| formula | space group | system | theory | result |
|---|---|---|---|---|
| Co4Al3Si | Im-3m | - | r2SCAN+rVV10 | E_f -0.5 eV per atom |
| NaMgH3 | Pnma | neutral H vacancy, site 4c at -0.02 0.25 0.08, H-rich | r2SCAN meta-GGA | unrelaxed E_form 1.40 eV; variation of the total magnetic moment 1 μ_B |
| Co2FeV | #123 | - | r2SCAN meta-GGA | elastic tensor component C11 264 GPa; elastic tensor component C12 148 GPa; elastic tensor component C13 168 GPa; elastic tensor component C33 232 GPa; elastic tensor component C44 154 GPa; elastic tensor component C66 154 GPa |
| CoMnNiPt | #47 | +1.5% (001) biaxial strain | r2SCAN+rVV10 | density of states within about 0.2 eV of the Fermi energy 0.509 states/eV per atom; average band velocity magnitude at EF 5.175 10⁵ m/s; electron spin polarization in an energy window around EF -31.31 %; largest atomic spin magnetic moment 3.873 μ_B |
| Cs2CuCmBr6 | #225 | - | r2SCAN+rVV10 | electron effective mass for density of states calculations 23 m_e; effective density of states for electrons at T = 300 K 2.7e+21 per cm³; CB1–CB2 separation within the CBM spin channel 0.11 eV; mh 1.4 m_e; mh* (DOS) 4.3 m_e; effective density of states at the valence band edge at 300 K 2.2e+20 per cm³ |
| cesium zirconium phosphate | #167 | 300 K | r2SCAN meta-GGA | median mean free path of heat-carrying phonons 5.0 nm; median group velocity of heat-carrying phonons 2.6 km s⁻¹; κ-weighted median phonon relaxation time 2.1 ps |
| ordered La2GaSi1.5Ge1.5 | #5 | - | r2SCAN meta-GGA | lowest zone-center optical phonon frequency (negative if imaginary) 33.57 cm⁻¹ |
| ordered NaLaSe1.5S0.5 | #8 | - | GGA-PBEsol | mean electronic dielectric constant ε∞ 5.905; isotropically averaged refractive index n(λ → ∞) 2.430 |
| K2PbTeO6 | R3 | - | r2SCAN meta-GGA | me* 0.52 m_e |
| Ta2Fe3Ge | P63/mmc | - | r2SCAN meta-GGA | E_f -0.2 eV per atom |
| Ba3PdSr | #221 | - | r2SCAN meta-GGA | mean net atomic charge of Ba from Bader analysis 0.85 e; mean net atomic charge of Sr from Bader analysis -0.83 e; mean net atomic charge of Pd from Bader analysis -1.72 e |
| CoCuO6Te | #7 | - | r2SCAN+U | me* 5.20 m_e |